When strontium gallium niobium oxide (Sr2GaNbO6) [#87] is calculated with r²SCAN, the total magnetic moment is 0.00 μB per formula unit.